Computed values

MnRhPtCu (Pmmm) | DFT-r2SCAN | plasma frequency ω$_p$ 4.34 eV | root-mean-square Fermi velocity 3.91 ×10⁵ m/s | product of electrical resistivity ρ and carrier mean free path λ 11.4 ×10⁻¹⁶ Ω m² | minimum unscreened plasma frequency 3.79 eV | maximum Drude plasma frequency 4.84 eV | product of resistivity and electron mean free path along the most favourable axis 9.13 ×10⁻¹⁶ Ω m²
La$_4$AsTe$_2$S (No. 10) | r²SCAN+rVV10 | plasma frequency ω$_p$ 2.87 eV | root-mean-square Fermi velocity 4.71 ×10⁵ m/s | product of electrical resistivity ρ and carrier mean free path λ 29.9 ×10⁻¹⁶ Ω m² | minimum unscreened plasma frequency 2.27 eV | maximum Drude plasma frequency 3.21 eV | product of resistivity and electron mean free path along the most favourable axis 24.6 ×10⁻¹⁶ Ω m²
Ti3Ni2Cu3 (P-62m) | DFT-r2SCAN | plasma frequency ω$_p$ 2.91 eV | root-mean-square Fermi velocity 2.89 ×10⁵ m/s | product of electrical resistivity ρ and carrier mean free path λ 19.4 ×10⁻¹⁶ Ω m² | minimum unscreened plasma frequency 1.77 eV | maximum Drude plasma frequency 4.38 eV | product of resistivity and electron mean free path along the most favourable axis 10.6 ×10⁻¹⁶ Ω m²
MgAgIn$_2$ (No. 139) | DFT-r2SCAN | plasma frequency ω$_p$ 7.47 eV | root-mean-square Fermi velocity 11.6 ×10⁵ m/s | product of electrical resistivity ρ and carrier mean free path λ 11.0 ×10⁻¹⁶ Ω m² | minimum unscreened plasma frequency 6.61 eV | maximum Drude plasma frequency 7.86 eV | product of resistivity and electron mean free path along the most favourable axis 10.2 ×10⁻¹⁶ Ω m²
V$_5$MoAl$_2$ (No. 139) | DFT-r2SCAN | plasma frequency ω$_p$ 2.63 eV | root-mean-square Fermi velocity 2.56 ×10⁵ m/s | product of electrical resistivity ρ and carrier mean free path λ 19.5 ×10⁻¹⁶ Ω m² | minimum unscreened plasma frequency 1.98 eV | maximum Drude plasma frequency 2.91 eV | product of resistivity and electron mean free path along the most favourable axis 16.7 ×10⁻¹⁶ Ω m²
MnPt2Zn2 (Cmmm) | DFT-r2SCAN | plasma frequency ω$_p$ 4.54 eV | root-mean-square Fermi velocity 5.97 ×10⁵ m/s | product of electrical resistivity ρ and carrier mean free path λ 15.9 ×10⁻¹⁶ Ω m² | minimum unscreened plasma frequency 2.77 eV | maximum Drude plasma frequency 5.98 eV | product of resistivity and electron mean free path along the most favourable axis 9.78 ×10⁻¹⁶ Ω m²
Ca$_2$Pt$_4$ZnGe$_3$ (No. 115) | DFT-r2SCAN | plasma frequency ω$_p$ 4.52 eV | root-mean-square Fermi velocity 5.46 ×10⁵ m/s | product of electrical resistivity ρ and carrier mean free path λ 13.7 ×10⁻¹⁶ Ω m² | minimum unscreened plasma frequency 3.23 eV | maximum Drude plasma frequency 5.04 eV | product of resistivity and electron mean free path along the most favourable axis 10.7 ×10⁻¹⁶ Ω m²
Ag$_6$TcF$_{12}$ (No. 148) | DFT-r2SCAN | plasma frequency ω$_p$ 0.65 eV | root-mean-square Fermi velocity 0.77 ×10⁵ m/s | product of electrical resistivity ρ and carrier mean free path λ 94.4 ×10⁻¹⁶ Ω m² | minimum unscreened plasma frequency 0.58 eV | maximum Drude plasma frequency 0.68 eV | product of resistivity and electron mean free path along the most favourable axis 89.8 ×10⁻¹⁶ Ω m²
Sr$_2$NiIr$_3$Sb$_4$ (No. 115) | DFT-r2SCAN | plasma frequency ω$_p$ 3.83 eV | root-mean-square Fermi velocity 4.72 ×10⁵ m/s | product of electrical resistivity ρ and carrier mean free path λ 17.0 ×10⁻¹⁶ Ω m² | minimum unscreened plasma frequency 2.49 eV | maximum Drude plasma frequency 4.34 eV | product of resistivity and electron mean free path along the most favourable axis 12.8 ×10⁻¹⁶ Ω m²
Y$_4$ZnInO (No. 63) | DFT-r2SCAN | plasma frequency ω$_p$ 1.84 eV | root-mean-square Fermi velocity 2.67 ×10⁵ m/s | product of electrical resistivity ρ and carrier mean free path λ 42.1 ×10⁻¹⁶ Ω m² | minimum unscreened plasma frequency 1.62 eV | maximum Drude plasma frequency 2.07 eV | product of resistivity and electron mean free path along the most favourable axis 35.7 ×10⁻¹⁶ Ω m²
SrMgPt$_4$ (No. 216) | DFT-r2SCAN | plasma frequency ω$_p$ 4.75 eV | root-mean-square Fermi velocity 3.59 ×10⁵ m/s | product of electrical resistivity ρ and carrier mean free path λ 9.88 ×10⁻¹⁶ Ω m²
Rb3U3NpS8 (R-3m) | r²SCAN+rVV10 | plasma frequency ω$_p$ 1.33 eV | root-mean-square Fermi velocity 2.94 ×10⁵ m/s | product of electrical resistivity ρ and carrier mean free path λ 82.7 ×10⁻¹⁶ Ω m² | minimum unscreened plasma frequency 0.10 eV | maximum Drude plasma frequency 1.62 eV | product of resistivity and electron mean free path along the most favourable axis 55.3 ×10⁻¹⁶ Ω m²
URuSn (P-62m) | DFT-r2SCAN | plasma frequency ω$_p$ 0.79 eV | root-mean-square Fermi velocity 1.04 ×10⁵ m/s | product of electrical resistivity ρ and carrier mean free path λ 92.7 ×10⁻¹⁶ Ω m² | minimum unscreened plasma frequency 0.74 eV | maximum Drude plasma frequency 0.88 eV | product of resistivity and electron mean free path along the most favourable axis 89.1 ×10⁻¹⁶ Ω m²
ordered Sc$_3$AsSe$_{0.5}$S$_{1.5}$ (No. 12) | DFT-r2SCAN | plasma frequency ω$_p$ 3.83 eV | root-mean-square Fermi velocity 5.03 ×10⁵ m/s | product of electrical resistivity ρ and carrier mean free path λ 17.9 ×10⁻¹⁶ Ω m² | minimum unscreened plasma frequency 3.51 eV | maximum Drude plasma frequency 4.21 eV | product of resistivity and electron mean free path along the most favourable axis 15.4 ×10⁻¹⁶ Ω m²
Ta$_5$Fe$_3$ (No. 193) | DFT-r2SCAN | plasma frequency ω$_p$ 2.42 eV | root-mean-square Fermi velocity 1.97 ×10⁵ m/s | product of electrical resistivity ρ and carrier mean free path λ 17.9 ×10⁻¹⁶ Ω m² | minimum unscreened plasma frequency 2.02 eV | maximum Drude plasma frequency 3.07 eV | product of resistivity and electron mean free path along the most favourable axis 12.2 ×10⁻¹⁶ Ω m²
Sr3Ag11 (Immm) | DFT-r2SCAN | plasma frequency ω$_p$ 4.77 eV | root-mean-square Fermi velocity 8.00 ×10⁵ m/s | product of electrical resistivity ρ and carrier mean free path λ 18.2 ×10⁻¹⁶ Ω m² | minimum unscreened plasma frequency 4.54 eV | maximum Drude plasma frequency 5.13 eV | product of resistivity and electron mean free path along the most favourable axis 15.8 ×10⁻¹⁶ Ω m²
CuAg$_2$Zn$_5$ (No. 139) | DFT-r2SCAN | plasma frequency ω$_p$ 8.55 eV | root-mean-square Fermi velocity 14.1 ×10⁵ m/s | product of electrical resistivity ρ and carrier mean free path λ 9.71 ×10⁻¹⁶ Ω m² | minimum unscreened plasma frequency 8.15 eV | maximum Drude plasma frequency 8.73 eV | product of resistivity and electron mean free path along the most favourable axis 9.25 ×10⁻¹⁶ Ω m²
La2Cu2Si (Cmmm) | DFT-r2SCAN | plasma frequency ω$_p$ 3.29 eV | root-mean-square Fermi velocity 3.92 ×10⁵ m/s | product of electrical resistivity ρ and carrier mean free path λ 19.0 ×10⁻¹⁶ Ω m² | minimum unscreened plasma frequency 3.06 eV | maximum Drude plasma frequency 3.59 eV | product of resistivity and electron mean free path along the most favourable axis 16.5 ×10⁻¹⁶ Ω m²
Zr$_5$SbP$_2$ (No. 140) | DFT-r2SCAN | plasma frequency ω$_p$ 2.23 eV | root-mean-square Fermi velocity 2.94 ×10⁵ m/s | product of electrical resistivity ρ and carrier mean free path λ 31.2 ×10⁻¹⁶ Ω m² | minimum unscreened plasma frequency 2.03 eV | maximum Drude plasma frequency 2.58 eV | product of resistivity and electron mean free path along the most favourable axis 25.0 ×10⁻¹⁶ Ω m²
Eu$_3$AsSe$_2$ (No. 71) | r²SCAN+rVV10 | plasma frequency ω$_p$ 1.53 eV | root-mean-square Fermi velocity 1.46 ×10⁵ m/s | product of electrical resistivity ρ and carrier mean free path λ 32.4 ×10⁻¹⁶ Ω m² | minimum unscreened plasma frequency 1.30 eV | maximum Drude plasma frequency 1.75 eV | product of resistivity and electron mean free path along the most favourable axis 25.9 ×10⁻¹⁶ Ω m²
CuAuGa (No. 40) | DFT-r2SCAN | plasma frequency ω$_p$ 7.28 eV | root-mean-square Fermi velocity 10.5 ×10⁵ m/s | product of electrical resistivity ρ and carrier mean free path λ 10.1 ×10⁻¹⁶ Ω m² | minimum unscreened plasma frequency 7.01 eV | maximum Drude plasma frequency 7.76 eV | product of resistivity and electron mean free path along the most favourable axis 8.97 ×10⁻¹⁶ Ω m²
Ag3Au4Ga (Immm) | DFT-r2SCAN | plasma frequency ω$_p$ 7.35 eV | root-mean-square Fermi velocity 11.7 ×10⁵ m/s | product of electrical resistivity ρ and carrier mean free path λ 11.0 ×10⁻¹⁶ Ω m² | minimum unscreened plasma frequency 7.07 eV | maximum Drude plasma frequency 7.79 eV | product of resistivity and electron mean free path along the most favourable axis 9.72 ×10⁻¹⁶ Ω m²
Au$_4$Ga (No. 65) | DFT-r2SCAN | plasma frequency ω$_p$ 7.43 eV | root-mean-square Fermi velocity 10.8 ×10⁵ m/s | product of electrical resistivity ρ and carrier mean free path λ 11.0 ×10⁻¹⁶ Ω m² | minimum unscreened plasma frequency 7.10 eV | maximum Drude plasma frequency 7.64 eV | product of resistivity and electron mean free path along the most favourable axis 10.6 ×10⁻¹⁶ Ω m²
YNb$_2$Mn$_9$ (No. 12) | DFT-r2SCAN | plasma frequency ω$_p$ 0.98 eV | root-mean-square Fermi velocity 1.13 ×10⁵ m/s | product of electrical resistivity ρ and carrier mean free path λ 63.8 ×10⁻¹⁶ Ω m² | minimum unscreened plasma frequency 0.78 eV | maximum Drude plasma frequency 1.08 eV | product of resistivity and electron mean free path along the most favourable axis 52.5 ×10⁻¹⁶ Ω m²
La2Pd4In3 (Cmce) | DFT-r2SCAN | plasma frequency ω$_p$ 2.86 eV | root-mean-square Fermi velocity 3.24 ×10⁵ m/s | product of electrical resistivity ρ and carrier mean free path λ 21.3 ×10⁻¹⁶ Ω m² | minimum unscreened plasma frequency 2.61 eV | maximum Drude plasma frequency 3.15 eV | product of resistivity and electron mean free path along the most favourable axis 18.0 ×10⁻¹⁶ Ω m²
Sr2RhIr3Ge4 (P-4m2) | DFT-r2SCAN | plasma frequency ω$_p$ 3.81 eV | root-mean-square Fermi velocity 4.89 ×10⁵ m/s | product of electrical resistivity ρ and carrier mean free path λ 17.8 ×10⁻¹⁶ Ω m² | minimum unscreened plasma frequency 1.81 eV | maximum Drude plasma frequency 4.49 eV | product of resistivity and electron mean free path along the most favourable axis 12.9 ×10⁻¹⁶ Ω m²
ScTiRuIr (No. 216) | DFT-r2SCAN | plasma frequency ω$_p$ 2.10 eV | root-mean-square Fermi velocity 5.09 ×10⁵ m/s | product of electrical resistivity ρ and carrier mean free path λ 60.5 ×10⁻¹⁶ Ω m²
ZnSbF$_6$ (No. 148) | DFT-r2SCAN | plasma frequency ω$_p$ 2.10 eV | root-mean-square Fermi velocity 2.85 ×10⁵ m/s | product of electrical resistivity ρ and carrier mean free path λ 32.9 ×10⁻¹⁶ Ω m² | minimum unscreened plasma frequency 1.96 eV | maximum Drude plasma frequency 2.35 eV | product of resistivity and electron mean free path along the most favourable axis 26.7 ×10⁻¹⁶ Ω m²
312 MAX phase Ti$_3$GeC$_2$ | DFT-r2SCAN | plasma frequency ω$_p$ 4.26 eV | root-mean-square Fermi velocity 5.10 ×10⁵ m/s | product of electrical resistivity ρ and carrier mean free path λ 15.6 ×10⁻¹⁶ Ω m² | minimum unscreened plasma frequency 4.03 eV | maximum Drude plasma frequency 4.37 eV | product of resistivity and electron mean free path along the most favourable axis 14.9 ×10⁻¹⁶ Ω m²
Y4AuAl12 (Im-3m) | DFT-r2SCAN | plasma frequency ω$_p$ 3.53 eV | root-mean-square Fermi velocity 5.58 ×10⁵ m/s | product of electrical resistivity ρ and carrier mean free path λ 23.4 ×10⁻¹⁶ Ω m²
V6Sn2C (P-62m) | DFT-r2SCAN | plasma frequency ω$_p$ 2.17 eV | root-mean-square Fermi velocity 2.47 ×10⁵ m/s | product of electrical resistivity ρ and carrier mean free path λ 27.4 ×10⁻¹⁶ Ω m² | minimum unscreened plasma frequency 2.02 eV | maximum Drude plasma frequency 2.45 eV | product of resistivity and electron mean free path along the most favourable axis 21.4 ×10⁻¹⁶ Ω m²
SrAgZn (No. 44) | DFT-r2SCAN | plasma frequency ω$_p$ 4.32 eV | root-mean-square Fermi velocity 5.96 ×10⁵ m/s | product of electrical resistivity ρ and carrier mean free path λ 17.2 ×10⁻¹⁶ Ω m² | minimum unscreened plasma frequency 2.97 eV | maximum Drude plasma frequency 5.42 eV | product of resistivity and electron mean free path along the most favourable axis 11.7 ×10⁻¹⁶ Ω m²